monoclinic Li2Nb3Cl9 (#12)
functional: r2SCAN
formation energy: -1.67 eV/atom

monoclinic MgCdSi (#10)
functional: r2SCAN
formation energy: -0.02 eV/atom

G-phase Zr6Ni7Al16
functional: r2SCAN
formation energy: -0.68 eV/atom

cubic Ca3AuN (#221)
functional: r2SCAN
formation energy: -0.84 eV/atom

HfTiZn2 (P4/mmm)
functional: r2SCAN
formation energy: -0.23 eV/atom

Cu2ZrO4 (I41/a)
functional: HSE06
formation energy: -1.90 eV/atom

MgMn(BO3)2 (R-3)
functional: r2SCAN+U
formation energy: -2.54 eV/atom

triclinic C24H12F6 (#2)
functional: LDA
remark: doubtful: it includes the strain energy of another functional's geometry
formation energy: -0.26 eV/atom

trigonal GaAl5N6 (#157)
functional: PET-OMAD-S+D3(BJ) (machine-learned potential)
formation energy: -1.41 eV/atom

cubic Y2AgSn (#225)
functional: r2SCAN
formation energy: -0.59 eV/atom

rhombohedral Ga6AsBi5 (#146)
functional: PET-OMAD-S (machine-learned potential)
formation energy: 0.02 eV/atom

tetragonal ordered NaIn0.5Al0.5Te2 (#82)
functional: r2SCAN+rVV10
formation energy: -0.76 eV/atom

ScAuAg (I4mm)
functional: r2SCAN
formation energy: -0.63 eV/atom

monoclinic CaSc2Po4 (#10)
functional: r2SCAN+rVV10
formation energy: -1.24 eV/atom

tetragonal zinc manganite (#141)
functional: PBE+U
formation energy: -1.90 eV/atom
experiment: formation enthalpy -1337 kJ/mol (hetaerolite, 298.15 K)

tetragonal ordered ZrSiTe0.5Se0.5 (#99)
functional: HSE06
remark: doubtful: it includes the strain energy of another functional's geometry
formation energy: -1.06 eV/atom